Computed values

compound & space group & functional & theoretical E$_{gap}$ [eV] \\
\hline
LaAl$_3$ (lanthanum trialuminide) & P6$_3$/mmc, no. 194 & DFT-PBE & 0.00 \\